Calculated properties

When Tl2PuTa3O12 (R-3m) is calculated with r2SCAN shifted to the HSE06 gap, the n(E ⊥ c) at 589 nm is 2.38 and the refractive index n_c at 589 nm is 2.43. We ran r2SCAN on cubic ThOs4As12 (Im-3, #204) (remark: without LO-TO splitting) and found that its maximum zone-center phonon frequency (no LO-TO splitting) is 283 cm⁻¹.